| crystal | space group | functional | result |
|---|---|---|---|
| KLaIn2Br6 | R3 | PBEsol | cell volume V (hexagonal axes, Z = 3) 1157 Å³; volume per atom 38.58 Å³ |
| orthorhombic BaYCuTe3 | Cmcm | vdW-DF3-opt1 | unit cell volume (24 atoms) 725.2 Å³ |
| hexagonal PdIrGe | P63mc | HSE06 | cell volume (Z = 2) 89.77 Å³ |
| MgScNi | Cmcm | r2SCAN+rVV10 | conventional cell volume 221.2 Å³; number of atoms in the cell 12 |
| orthorhombic MgScTiCSn | Pmmm | r²SCAN | volume of the unit cell 84.14 Å³; number of formula units Z 1 |
| trigonal Nb3W2Mo4 | P-3m1 | r²SCAN | unit cell volume (9 atoms) 147.2 Å³ |
| rhombohedral Na4CaSb2 | R-3m | r2SCAN+rVV10 | cell volume (hexagonal axes) 589.5 Å³; number of formula units Z 3; volume per atom 28.07 Å³ |
| tetragonal BaMgSn | P4/nmm | LDA | cell volume (6 atoms) 184.7 Å³ |